Calculated properties

LAK gives tetragonal zirconium nickel phosphide (ZrNi2P2) (space group I4/mmm) a R(589 nm) of 52.29 %, a refractive index at a wavelength of 589 nm of 3.028, an Im(ñ) at 589 nm of 3.027, a refractive index at a wavelength of 193 nm of 2.028 and an Im(ñ) at 193 nm of 2.192. r2SCAN predicts that tetragonal intermetallic Ru2ZnGa2 (space group P4/mbm) has a free-carrier plasma frequency of 0.52 eV, a r.m.s. Fermi speed of 1.25 ×10⁵ m/s, a resistivity–mean free path product (ρλ) of 255 ×10⁻¹⁶ Ω m², a minimum plasma frequency of 0.49 eV, a maximum plasma energy ħω_p of 0.57 eV and a product of resistivity and electron mean free path along the most favourable axis of 214 ×10⁻¹⁶ Ω m². r2SCAN+rVV10 predicts that rhombohedral LaGaPo2 (space group R-3m) has a ΔE_hull of 136 meV atom⁻¹, a crystal binding energy relative to isolated atoms of 3.94 eV atom⁻¹, a ρ_calc of 7.27 g/cm3 and a DFT+SOC formation energy of -0.809 eV atom⁻¹. HSE06 predicts that monoclinic sodium barium niobium selenide (NaBaNbSe4) (space group P21/m) has a theoretical minimum direct energy gap of 2.26 eV and a theoretical band-gap energy (incl. SOC) of 2.20 eV. r2SCAN gives LaNi10Si2 (space group P4/nmm) a product of resistivity and electron mean free path along the least favourable axis of 44.4 ×10⁻¹⁶ Ω m². r2SCAN gives α-Al2O3 (space group R-3c) a wavenumber of the most intense Raman band of 418 cm^-1 and an average electronic contribution to the dielectric constant of 3.06. Experiment gives it an electronic permittivity of 3.1 (single crystal, 300 K). HSE06 with spin–orbit coupling predicts that the Zn0.1875Cd0.8125Se/AlP0.25Sb0.75 heterojunction (substrate: GaSb(110)) has a valence band lineup (first layer measured from the second layer) of -1.105 eV, a theoretical band gap of the first layer of 1.403 eV and a theoretical band gap of the second layer of 1.313 eV. r2SCAN gives hexagonal Hf4C2SbTe (space group P-6m2) a volume per atom of 17.5 A^3/atom.